Simulation summary

| Formula | Symmetry | System | Functional | Remark | Result |
|---|---|---|---|---|---|
| calcium lanthanum indium nitride (Ca₂LaInN) | #123 | - | r²SCAN | - | DOS within ~0.2 eV of E_F 0.867 states/eV per atom; directionally averaged bare plasma frequency 3.042 eV; intraband plasma frequency ω_p (E ∥ ab) 2.997 eV; unscreened plasma frequency along c 3.131 eV; orientation-averaged ρλ product 18.93 10⁻¹⁶ Ω m²; in-plane ρ_0 × λ (⊥ c) 21.66 10⁻¹⁶ Ω m² |
| Ti₂NiAl₃ intermetallic | #166 | - | HSE06 | doubtful: a missing or small moment may come from starting with too little spin, or none | DOS within ~0.2 eV of E_F 0.575 states/eV per atom |
| Sc₅Cu₄Al intermetallic | #123 | +4.5% uniaxial strain along [100], other dimensions held | PBEsol | - | DOS within ~0.2 eV of E_F 0.733 states/eV per atom; strain energy 13.39 meV atom⁻¹; stress along the uniaxial loading direction (positive for tension) 5.311 GPa |
| LaFe2Ge2 | I4/mmm | -0.8% uniaxial strain along [100] | TASK | - | DOS within ~0.2 eV of E_F 0.669 states/eV per atom |
| Nb₆NiPt intermetallic | #200 | - | HSE06 | - | DOS within ~0.2 eV of E_F 0.768 states/eV per atom |
| BaSrAu2 | P4/mmm | - | PBEsol | - | DOS within ~0.2 eV of E_F 0.745 states/eV per atom; Voigt–Reuss–Hill shear modulus 17.63 GPa; Hill Young's modulus E_H 46.42 GPa; c11 62.59 GPa; c12 31.80 GPa; c13 31.25 GPa |
| Ti₃NbFe₂ intermetallic | #123 | - | r²SCAN | - | DOS within ~0.2 eV of E_F 0.529 states/eV per atom; Voigt–Reuss–Hill shear modulus 80.85 GPa; Hill Young's modulus E_H 210.4 GPa; c11 349.1 GPa; c12 88.57 GPa; c13 114.2 GPa |
| Nb₂Ta intermetallic | #12 | +1.5% uniaxial strain along [100], other dimensions held | rev-vdW-DF2 | - | DOS within ~0.2 eV of E_F 1.474 states/eV per atom; mean carrier speed at the Fermi energy 4.561 10⁵ m/s; strain energy 3.195 meV atom⁻¹; stress along the uniaxial loading direction (positive for tension) 3.526 GPa |
| Pd₂CuSn₄ intermetallic | #166 | (0001) slab, 9.0 Å film | HSEsol | - | DOS within ~0.2 eV of E_F 0.508 states/eV per atom |
| D019 Ir₃W | - | +4.5% shear strain between [11-20] and [1-100] | mBEEF | - | DOS within ~0.2 eV of E_F 0.530 states/eV per atom |
| hafnium tungsten carbide (Hf₃WC₄) | #221 | - | HSEsol | - | DOS within ~0.2 eV of E_F 0.216 states/eV per atom |
| FeCo₂Cd intermetallic | #123 | - | r²SCAN | - | DOS within ~0.2 eV of E_F 0.441 states/eV per atom; mean carrier speed at the Fermi energy 5.384 10⁵ m/s; spin polarisation near the Fermi level -34.05 %; largest on-site spin moment 3.062 μ_B |